DFT results

film of trigonal SiO2(01-11) on cubic In2O3(100) by r2SCAN+rVV10 -> closest atomic contact across the interface 1.58 Å
BaTmAgSe3 in Cmcm by r2SCAN+rVV10 -> ΔE(VB1–VB2) 0.02 eV
Y2Pd9In in P4/mmm by r²SCAN -> resistivity × MFP, worst axis 34.0 ×10⁻¹⁶ Ω m²
LaCuZnAs2 in P3m1 by r²SCAN -> distance between the nearest zinc and arsenic atoms 2.48 Å, distance between the nearest copper and arsenic atoms 2.50 Å, distance between the nearest lanthanum and arsenic atoms 2.99 Å
NiAl4Sn in P4/mmm by LDA -> lowest zone-center optical phonon frequency (negative if imaginary) 107.6 cm^-1
I4/mmm TiAl3(112) on Ia-3 Gd2O3(110) by r2SCAN+rVV10 -> closest atomic contact across the interface 1.84 Å, dipole potential step across the interface 2.21 eV
MgZrRuIr in F-43m by r²SCAN -> volume-specific absorption cross-section σ_abs/V of a small sphere in H₂O (400–700 nm) 14 μm²/μm³, volume-specific absorption cross-section σ_abs/V of a small sphere in H₂O (700–1350 nm) 5.7 μm²/μm³
infinite-layer SrCuO2, Ge_Cu, 1 of 8 replaced by r²SCAN -> a-axis lattice constant 3.943 Å, unit-cell parameter c 3.424 Å, average distance from the impurity site to the 4 nearest atoms 1.848 Å, lattice volume change on a per-atom basis 1.233 %
Y2PdPt3Al4 in P-4m2 by r²SCAN -> modulus of elasticity in shear 20.8 GPa, Young's modulus 59.3 GPa, Poisson's ratio σ 0.42, crystallographic density Dx 8.88 g cm⁻³, incompressibility K 129 GPa, elastic anisotropy index Aᵁ 3.8
ZrRuCl6 in P31m by rVV10 -> formation energy from the elements -1.47 eV atom⁻¹
RhCu3Ga3 in P63/m by r²SCAN -> 4p-projected electron count per Ga site in the occupied bands 2.3, centroid of the occupied Ga 4p PDOS (EF = 0) -4.42 eV
CsBaSb in P63/mmc by HSEsol -> orientationally averaged effective hole mass (harmonic average) 0.166 m_0, Hill-averaged shear modulus GH 17.08 GPa, VRH Young's modulus 41.51 GPa, C11 48.77 GPa, C12 18.65 GPa, C13 11.46 GPa